Computed values

According to r2SCAN+rVV10, Cd3AsI2Br [Pm] has a hole effective mass along the b axis of 0.17 m_0, a hole effective mass at 19° from the c axis of 2.4 m_0 and a mh* (19° from a*) of 2.6 m_0.